DFT results

VSr5N5 in Pbcm / r²SCAN / first-neighbor distance r(V–N): 1.81 angstrom / first-neighbor distance r(Sr–N): 2.49 angstrom
Al2Nb3 in P4/mbm / r²SCAN / distance between nearest aluminum atoms: 2.49 angstrom / first-neighbor distance r(Nb–Al): 2.64 angstrom